Computed values

Formula, Symmetry, Case, Theory, Remark, Result
orthorhombic Zn4BeSeTe4, Imm2, "+1.5% (001) biaxial strain, out-of-plane dimension fixed", r²SCAN, -, average nearest-neighbor distance 2.535 Å; minimum distance from Te to its nearest neighbors 2.472 Å; longest Te–X distance (X = first-shell neighbor) 2.676 Å
tetragonal Y4Ru3Ni intermetallic, I4/mmm, "(100) facet, film thickness 11.9 Å", HSE06, -, average DOS within approximately ±0.2 eV of the Fermi level 0.478 states/eV per atom
ferroelectric Sn2P2S6, -, -, r²SCAN, signs depend on the cell's orientation, r21 Pockels coefficient -29.6 pm/V; r51 Pockels coefficient 10.8 pm/V; r33 Pockels coefficient 7.67 pm/V; r42 Pockels coefficient 6.78 pm/V; r62 Pockels coefficient -5.04 pm/V; r31 Pockels coefficient -3.97 pm/V
tetragonal LaPd4In6 intermetallic, I-42m, -, r²SCAN, -, magnitude of the Pd quadrupole coupling constant 65.2 MHz; highest zero-field quadrupole resonance frequency of the Pd nuclei 18.3 MHz
tetragonal AuNa2K3O2Te, P-4m2, +2% equibiaxial strain in (001), HSE06, -, average volume per atom 27.8 A^3/atom
orthorhombic strontium calcium indium germanide SrCa2In2Ge, Cmcm, -, r²SCAN, -, DOS at the Fermi level 0.36 per eV per atom
tetragonal lanthanum manganese rhodium phosphide La2Mn3RhP4, P-4m2, -, r²SCAN, -, volume scaling exponent of the magnetic moment 0.49; incompressibility K 73.2 GPa
Ba2MgBi2, Cmc21, "La on Ba's site, site 4a at 0 0.03 0", HSE06, further charges may be stable, (+1/0) donor level above the valence band 0.95 eV; (+1/0) donor level below the conduction band 0.00 eV
amorphous TiO2/InAlAs2, -, -, r2SCAN with hybrid band edges, a learned potential made the glass; this method failed its lab check, hole injection barrier 2.976 eV
tetragonal MgIr2Ga intermetallic, P4/mmm, -, r²SCAN, -, magnitude of the Ga quadrupole coupling constant 10.9 MHz; highest zero-field quadrupole resonance frequency of the Ga nuclei 5.44 MHz
CuInZrS3, Cmcm, -, r²SCAN, -, bulk modulus K 42 GPa
triclinic C28H22CuN8O6 (010), P-1, "H termination above O (out of CHO), H, half a layer of H, H, 2 N, C, CH (out of CHO) and O", r2SCAN+rVV10, -, E_surf 0.21 J/m²